Calculations on TiMoN (space group I41md) with PBE yield a density of states within about 0.2 eV of the Fermi energy of 0.824 states/eV per atom. With LDA, we obtain for L12 TiPd3 ([001] axis strained by +1.6%, remaining dimensions unchanged) (remark: doubtful) a density of states within about 0.2 eV of the Fermi energy of 0.322 states/eV per atom. With LDA, we obtain for HfZrC (space group R3m) (with the lattice vectors of HfTiC) a density of states within about 0.2 eV of the Fermi energy of 0.347 states/eV per atom and an average Fermi velocity of 4.915 10⁵ m/s. Calculations on TaNbC2 (space group P4/mmm) with PBEsol yield a density of states within about 0.2 eV of the Fermi energy of 0.332 states/eV per atom, an average Fermi velocity of 8.658 10⁵ m/s, a Voigt–Reuss–Hill shear modulus of 209.2 GPa, a VRH Young's modulus of 519.0 GPa, a stiffness matrix element C11 of 593.5 GPa and a stiffness matrix element C12 of 252.3 GPa. With r2SCAN, we obtain for TiB (space group Pnma) a density of states within about 0.2 eV of the Fermi energy of 0.458 states/eV per atom. Calculations on B2 MgAu (space group Pm-3m) (-2.4% uniaxial deformation along [001]) with PBEsol yield a density of states within about 0.2 eV of the Fermi energy of 0.273 states/eV per atom, an average Fermi velocity of 13.10 10⁵ m/s, a direction-averaged Drude plasma frequency of 8.851 eV, an unscreened plasma energy in the basal plane of 8.870 eV, a c-axis Drude plasma frequency of 8.814 eV and an orientation-averaged ρλ product of 8.652 10⁻¹⁶ Ω m². With PBEsol, we obtain for zinc blende Sn0.5Ge0.5 (remark: doubtful) a density of states within about 0.2 eV of the Fermi energy of 0.054 states/eV per atom. Calculations on a (010)-oriented surface of ordered NbAs0.5P0.5 (space group Imm2) (8.5 Å thin film) with r²SCAN+D3(BJ)-ATM yield a density of states within about 0.2 eV of the Fermi energy of 0.648 states/eV per atom. With PBEsol, we obtain for LuRu3C (space group Pm-3m) (biaxially strained by -1.2% in the (110) plane) a density of states within about 0.2 eV of the Fermi energy of 0.711 states/eV per atom, a strain energy per atom of 6.280 meV per atom and an average in-plane stress (tensile positive) of -6.080 GPa. With PBE, we obtain for cubic Laves phase LuAl2 a density of states within about 0.2 eV of the Fermi energy of 0.582 states/eV per atom. With SCAN, we obtain for SeMoO6 (space group P4/mmm) (pressurized to 2.5 GPa) a density of states within about 0.2 eV of the Fermi energy of 0.388 states/eV per atom. Calculations on VCd3 (space group I4/mmm) (on the lattice of VAl3) with r2SCAN yield a density of states within about 0.2 eV of the Fermi energy of 0.322 states/eV per atom, an average Fermi velocity of 5.579 10⁵ m/s, a spin polarisation of the electronic states near the Fermi level of -75.74 % and a largest on-site spin moment of 2.303 Bohr magnetons. With PBEsol, we obtain for CaNi2P2 (space group I4/mmm) (on the lattice of LaNi2P2) a density of states within about 0.2 eV of the Fermi energy of 0.472 states/eV per atom. With LDA, we obtain for beta-brass (CuZn) a density of states within about 0.2 eV of the Fermi energy of 0.244 states/eV per atom and an average Fermi velocity of 13.60 10⁵ m/s. Calculations on VNbN2 (space group P-6m2) with r2SCAN yield a density of states within about 0.2 eV of the Fermi energy of 0.253 states/eV per atom, an average Fermi velocity of 3.312 10⁵ m/s, a direction-averaged Drude plasma frequency of 2.874 eV, an unscreened plasma energy in the basal plane of 2.778 eV, a c-axis Drude plasma frequency of 3.058 eV and an orientation-averaged ρλ product of 21.93 10⁻¹⁶ Ω m². Calculations on ordered Hf0.5Ti0.5N (space group P4/mmm) with LDA yield a density of states within about 0.2 eV of the Fermi energy of 0.389 states/eV per atom and an average Fermi velocity of 7.703 10⁵ m/s.